| Formula | Symmetry | System | Method | Remark | Result |
|---|---|---|---|---|---|
| sapphire (aluminum(III) oxide) | - | Ca dopant on an Al site complexed with a Ti dopant on an Al site (Ca_{Al}–Ti_{Al}) | PBE0 | - | charge-state transition level (2+/+) referenced to the VBM 0.70 eV; charge-state transition level (+/0) referenced to the VBM 1.05 eV; charge-state transition level (0/-) referenced to the VBM 4.99 eV; charge-state transition level (-/2-) referenced to the VBM 7.12 eV |
| GaAl3P4 | P-43m | Si on Ga's site | r²SCAN with HSE06 band edges | - | charge-state transition level (+/0) referenced to the VBM 2.15 eV; charge-state transition level (+/0) under the CBM 0.16 eV |
| Ga4GeSb2Te | I-42m, #121 | Ge on the Sb site (Ge_{Sb}) | r²SCAN+rVV10 with HSE06 band edges | - | charge-state transition level (0/-) referenced to the VBM 0.01 eV; charge-state transition level (0/-) under the CBM 0.90 eV |
| diamond cubic Si | Fd-3m | Au on Si's site next to interstitial Mn | r²SCAN | Au_Si–Mn_i(+2) may not be converged; at or just beyond a band edge in HSE06 | charge-state transition level (2+/+) referenced to the VBM -0.14 eV |
| LiPrO2 | P2_1/c, #14 | Mg dopant on a Pr site (Mg_{Pr}) | HSE | 4f levels left out | charge-state transition level (+/-) referenced to the VBM 0.73 eV; charge-state transition level (+/-) under the CBM 4.23 eV |
| hafnium(IV) sulfide | P6_3/mmc, #194 | Sc dopant on a Hf site (Sc_{Hf}) | HSE | further charges may be stable | charge-state transition level (0/-) referenced to the VBM 0.06 eV; charge-state transition level (0/-) under the CBM 1.82 eV |
| Y3AlO6 | Cmc2_1, #36 | Y self-interstitial (Y_{i}) | HSE | - | charge-state transition level (0/-) referenced to the VBM 5.79 eV |
| ordered Sc0.25Ga0.75N | Cm, #8 | vacant N site (Va_{N}), Wyckoff site 2a, x = 0.06, y = 0, z = 0.71 | r²SCAN with HSE06 band edges | further charges may be stable | charge-state transition level (0/-) referenced to the VBM 3.14 eV; charge-state transition level (0/-) under the CBM 0.25 eV |
| ZB gallium monoarsenide | - | W dopant on a Ga site (W_{Ga}) | DD-RSH-CAM | - | charge-state transition level (+/0) referenced to the VBM 1.02 eV; charge-state transition level (+/0) under the CBM 0.51 eV; charge-state transition level (0/-) referenced to the VBM 1.38 eV; charge-state transition level (0/-) under the CBM 0.15 eV |
| tungstia | Pbcm, #57 | vacant W site (Va_{W}) | r²SCAN with HSE06 band edges | The perfect crystal gains by a distortion that a defect or a carrier set off in the larger supercell, so it is probably unstable at 0 K, and these numbers are for the undistorted form | charge-state transition level (-/2-) referenced to the VBM 1.62 eV; charge-state transition level (-/2-) under the CBM 1.13 eV; charge-state transition level (2-/6-) referenced to the VBM 2.06 eV; charge-state transition level (2-/6-) under the CBM 0.70 eV |
| germanium disulphide | P4_2/nmc, #137 | vacant S site (Va_{S}) | r²SCAN+rVV10 with HSE06 band edges | - | charge-state transition level (0/-) referenced to the VBM 1.57 eV; charge-state transition level (0/-) under the CBM 0.69 eV |
| lanthanum silver oxysulfide | P4/nmm, #129 | interstitial H (H_{i}) | HSE | The perfect crystal gains by a distortion that a defect or a carrier set off in another calculation, so it is probably unstable at 0 K, and these numbers are for the undistorted form | charge-state transition level (+/-) referenced to the VBM 1.82 eV; charge-state transition level (+/-) under the CBM 0.55 eV |
| AgAlSiSe4 | I-4, #82 | vacant Se site (Va_{Se}) | HSE | - | charge-state transition level (2+/0) referenced to the VBM 0.57 eV; charge-state transition level (2+/0) under the CBM 2.37 eV; charge-state transition level (0/-) referenced to the VBM 1.83 eV; charge-state transition level (0/-) under the CBM 1.10 eV; charge-state transition level (-/2-) referenced to the VBM 2.47 eV; charge-state transition level (-/2-) under the CBM 0.46 eV |
| rutile titanium(IV) oxide | - | Si dopant on an O site (Si_{O}) | HSE | - | charge-state transition level (4+/3+) referenced to the VBM 3.15 eV; charge-state transition level (4+/3+) under the CBM 0.25 eV |
| orthorhombic magnesium tin nitride | - | Li dopant on a Mg site (Li_{Mg}) | HSE | further charges may be stable | charge-state transition level (0/-) referenced to the VBM 0.66 eV; charge-state transition level (0/-) under the CBM 1.61 eV |
| NdEr3S6 | P2_1/m, #11 | interstitial H (H_{i}) | r²SCAN with HSE06 band edges | 4f levels left out | charge-state transition level (+/-) referenced to the VBM 1.42 eV; charge-state transition level (+/-) under the CBM 0.38 eV |